According to r2SCAN+rVV10 shifted to the HSE06 gap, HgZnTe2 (Pna21) has a computed absorption onset energy minus bandgap of 0.07 eV, an absorption threshold for vertical transitions at α = 10 μm⁻¹ of 2.52 eV, a direct-transition absorption coefficient α(589 nm) of 6.6 per μm and an ideal PCE at 0.5 μm absorber thickness (direct transitions only) of 30.3 %.
According to r²SCAN, Ti₂Nb₆Ru (C2/m, no. 12) has an E_form of -0.12 eV per atom.
At the HSE level, Lu₂SnS₄ (Pnma, no. 62) shows a computed minimum direct energy gap of 2.32 eV.
Measurements on Pb4Ga4GeS12 (P-421c) find a density of 5.281 g/cm³ (tetragonal, calculated from X-ray cell). At the r²SCAN level, Pb₄Ga₄GeS₁₂ (P4̄2₁c, no. 114) shows a shear modulus of 16.5 GPa, a Young's modulus of elasticity of 41.6 GPa, a Poisson's ratio of 0.26, a ρ of 5.12 g/cm3, a bulk modulus −V(∂P/∂V) of 28.3 GPa and a universal anisotropy factor AU of 0.45.
According to r²SCAN, Pd7Sn (Fm-3m) has a principal component of the electric field gradient at the tin site of 0.00 ×10²¹ V/m².
According to r2SCAN+U, Zn₂CrF₆ (P2₁/c, no. 14) has a computed minimum direct energy gap of 1.14 eV.
At the r²SCAN level, Nb₄Ir₅Zn (P4/mmm, no. 123) shows a R at λ = 450 nm of 60 %, a R at λ = 550 nm of 57 %, a R at λ = 633 nm of 52 % and a R at λ = 650 nm of 51 %.
According to r2SCAN+rVV10, InSn4Se5 (Immm) has a small-sphere absorption in water over the 400–700 nm range of 9.2 μm²/μm³ and a small-sphere absorption in water over the 700–1350 nm range of 3.3 μm²/μm³.
At the r²SCAN level, Ba(OH)Br (Pnma, no. 62) shows a position of the strongest infrared absorption band of 444 1/cm, an integrated intensity of the strongest infrared absorption band of 329 km/mol, a total intensity of the IR-active modes of 1091 km/mol and a largest ωLO among the polar modes of 3789 1/cm.
At the r²SCAN level, Cu₂BeGeS₄ (I4̄2m, no. 121) shows a static k value of 10.0.
According to r²SCAN, Ba₄InIrO₈(1 1 1) surface (Cmmm, no. 65) (O termination above 2 Ba) has a sphere-integrated magnetisation of the outermost iridium atoms of 0.74 μB.
At the r2SCAN+rVV10 level, C₃H₁₂Li₂N₆O₇S (C2/c, no. 15) shows an E_form of -0.92 eV per atom.
According to r²SCAN, ZnTi₆N₄ (Cmcm, no. 63) has a magnetic moment of 0.00 μB per atom.
According to vdW-DF3-opt2, CoPt3 (Pm-3m) has an E_form of -0.05 eV per atom.
At the rev-vdW-DF2 level, FeRhCoSi (F4̄3m, no. 216) (uniaxial strain ε = -2% along [001]) shows a mean atomic volume of 12.0 Å^3/atom.
According to r²SCAN, La₄Cu₄O₄Se₃S (P4mm, no. 99) has a specific heat at constant volume at 298 K of 0.319 J g⁻¹ K⁻¹.